With r²SCAN, we obtain for Ba2InPaO6 (Fm-3m) a density of 7.39 g/cm³, an energy above competing phases of -54 meV/atom and a cohesive energy of 6.13 eV/atom. Experimentally, LaCuS2 (P21/c) has a density of 5.29 g/cm³ (monoclinic, single crystal, directly measured density). With r²SCAN, we obtain for LaCuS2 (P21/c) a density of 5.33 g/cm³ and a cohesive energy of 5.13 eV/atom.